DFT results

Sc6Co3AsP2 in C2, at 10 GPa by PBEsol+DMFT -> electronic heat capacity coefficient γ 23.45 mJ/(mol K²)
Sc3Co2Ge3 in Cmcm by r2SCAN, harmonic -> ratio of the lowest phonon gap's upper edge to its lower (1 if there is no gap) by r2SCAN 1, zero-point energy by r2SCAN 35.3 meV per atom, vibrational entropy at 298 K by r2SCAN 237.6 J/(mol K)
AgSbSe in Pmn21 by PBEsol, harmonic, at constant volume -> harmonic heat capacity at 298 K by PBEsol 72.9 J/(mol K)
Sc5AgS8 in F-43m, #216 by DFT (r2SCAN) -> vibrational entropy (50 K) 34 J/(mol K), vibrational entropy (100 K) 115 J/(mol K), vibrational entropy (200 K) 276 J/(mol K), vibrational entropy (298 K) 396 J/(mol K), vibrational entropy (600 K) 626 J/(mol K), vibrational entropy (1000 K) 802 J/(mol K)